DFT results

Compound	Space group	Theory	Result
Pb2HgSnTe2Se2	P2/m, no. 10	PBEsol	unit cell volume (8 atoms) 230.8 Å³
CsLuSe2	P63/mmc, no. 194	MACE-MPA-0 (machine-learned potential)	unit-cell volume (8 atoms) 254.3 Å³